Computed values

KNb(AsO4)2 (space group R-3); r²SCAN+rVV10; unit cell volume (hexagonal axes, 36 atoms): 522.0 Å³
TaAg5Zn4 (space group P4/mmm); r²SCAN-L; unit cell volume (Z = 1): 162.5 Å³
AgAsSe2 (space group R-3m); r²SCAN+D4; unit cell volume (hexagonal axes): 253.6 Å³; number of atoms in the cell: 12
LaV3O9 (space group P21/m); DFT (r2SCAN); cell volume V: 345.5 Å³; number of atoms in the cell: 26